According to Boltzmann equation in PET-MAD, on a structure that the potential relaxed and DFT didn't, GaAl4P5 (Cmc21) (temperature: 300, grain: 20) has a MLIP-BTE ⟨κ<sub>lat</sub>⟩ at room temperature of 39.77 W m-1 K-1, a Tr(κ<sub>L</sub>)/3 of the isotope-pure crystal at room temperature from the phonon Boltzmann equation with an ML interatomic potential of 40.49 W m-1 K-1, a MLIP-predicted mean relative line width of the phonon modes at room temperature from the Peierls-Boltzmann equation of 0.35 %, an off-diagonal share of the lattice thermal conductivity at room temperature in an MLIP-based BTE calculation of 0.74 %, a four-phonon scattering fraction for heat-carrying phonons at room temperature (BTE, MLIP) of 6.2 % and a MLIP-BTE mean free path Λ<sub>50</sub> at 50% thermal conductivity accumulation at room temperature of 241.2 nm.